Computed values

Compound	Space group	Method	Remark	Result
BaNb2Co2As4	Imma	r2SCAN+rVV10	-	volume of the conventional unit cell (Z = 4) 737.3 Å³
V2MoO8	Cmm2	r2SCAN meta-GGA	-	conventional cell volume (Z = 2) 289.0 Å³
Ba2Au3Ga	Pmm2	DFT (PBEsol)	-	unit-cell volume (6 atoms) 161.9 Å³; volume per atom 26.98 Å³
magnesite (magnesium carbonate)	R-3c	LAK	-	volume of the unit cell (hexagonal axes, 30 atoms) 278.4 Å³
ScBiSe3	Cm	rVV10	-	unit cell volume 272.2 Å³; number of formula units Z 2
Ni4O5	P-3m1	r2SCAN meta-GGA	-	cell volume (Z = 1) 83.34 Å³; volume per atom 9.260 Å³
SnPtSe4	P-3m1	PBE+D3(BJ)	-	cell volume 135.2 Å³; number of atoms in the cell 6
YAlO3 (yttrium monoaluminate)	R-3c	DFT (PBEsol)	-	unit cell volume (hexagonal axes) 301.4 Å³; number of atoms in the cell 30; volume per atom 10.05 Å³
ScHfN2	R-3m	PET-MAD-S 1.6 (machine-learned potential)	-	volume of the conventional unit cell (hexagonal axes) 138.0 Å³; number of atoms in the cell 12
MoRh4Pt4	I4/mmm	r2SCAN meta-GGA	-	unit-cell volume (Z = 2) 261.5 Å³
CaTm5MgS8	P42/mmc	r2SCAN meta-GGA	-	unit cell volume 637.8 Å³; number of atoms in the cell 30
MgCd2Zn3O6	R3	PET-OMat-S (machine-learned potential)	-	unit cell volume (hexagonal axes) 496.9 Å³; number of atoms in the cell 36
La4Pt2Cu3Ag3	Fmm2	HISS	doubtful: it relaxed to a cell whose proportions differ from the given one's by over 8%	volume of the conventional unit cell 1119 Å³; number of atoms in the cell 48
CuHfTaTe5	P21/m	r2SCAN+rVV10	-	cell volume V (32 atoms) 921.0 Å³
SiGe7	P-43m	GFN1-xTB (tight binding)	-	unit-cell volume (8 atoms) 192.0 Å³
VTe2 (vanadium(IV) telluride)	R3m	r2SCAN+D3(BJ)-ATM	-	cell volume V (hexagonal axes) 235.4 Å³; number of formula units Z 3
Mg2CdI6	C2/m	HSE06+D3	-	conventional cell volume 650.7 Å³; number of atoms in the cell 18
LiZnCdGaSe4	I-4	PBEsol+U	-	volume of the unit cell 381.1 Å³; number of formula units Z 2
Ti4Si3O	Cmmm	DFT (PBEsol)	-	unit cell volume (Z = 2) 230.3 Å³
M-neodymium orthotantalate	-	r2SCAN+rVV10	-	unit cell volume 315.4 Å³; number of atoms in the cell 24
Bi8CdGe7Se20	P3m1	r2SCAN+rVV10	-	conventional cell volume 933.8 Å³; number of formula units Z 1
BaSb2	P21/m	r2SCAN meta-GGA	-	unit cell volume 217.4 Å³; number of atoms in the cell 6
CaBiTaO5	Pbca	HSE06 hybrid DFT	-	unit-cell volume (64 atoms) 921.6 Å³
B2 RuTi	Pm-3m	DFT (PBE)	-	volume of the unit cell 29.21 Å³; number of atoms in the cell 2; volume per atom 14.60 Å³